Calculated properties

crystal & space group & system & theory & remark & result \\
\hline
cubic Sr$_{4}$S$_{3}$Se & Pm$\bar{3}$m & - & mBJ & - & hole mass (harmonic mean over directions) 0.644 m_e \\
Sc3AlO6 & R-3 & - & r2SCAN meta-GGA & - & elastic constant (C15) 18.2 GPa \\
RbMnVI6 & C2 & - & r2SCAN+U+rVV10 & - & calculated band gap 0.73 eV \\
orthorhombic IrSbSe & Pca2$_{1}$ & electron carriers & HSE06 + SOC & - & highest power factor over relaxation time (with a coefficient of at least 100 microvolt per K, 300 K) 3.1 ×10¹⁰ W/(m K² s); highest power factor over relaxation time (with a coefficient of at least 100 microvolt per K, 600 K) 15 ×10¹⁰ W/(m K² s) \\
R$\bar{3}$m diyttrium carbide (10$\bar{1}$4)/F$\bar{4}$3m zinc sulfide (110) interface & - & - & r2SCAN+rVV10 & this method failed a lab check: work of separation & work of separation 1.42 J/m² \\
monoclinic Na$_{2}$SnO$_{3}$ & C2/c & T = 300 K & r2SCAN meta-GGA & - & lattice thermal conductivity 5.7 W/(m K); isotopically pure lattice thermal conductivity 5.7 W/(m K); lattice thermal conductivity in 100 nm grains 4.2 W/(m K); lattice thermal diffusivity 2.0 mm²/s; isochoric heat capacity 2.79 MJ/(m³ K); heat capacity weighted anharmonic linewidth percent of frequency 1.7 \\
rhombohedral In$_{3}$Al & R$\bar{3}$m & - & r2SCAN meta-GGA & - & reflectance (450 nm) 93 %; reflectance (550 nm) 92 %; reflectance (633 nm) 92 %; reflectance (650 nm) 92 % \\
LaRh2SnAs & P4/nmm & - & r2SCAN meta-GGA & - & resistivity times mean free path along worst axis 32.4 ×10⁻¹⁶ Ω m² \\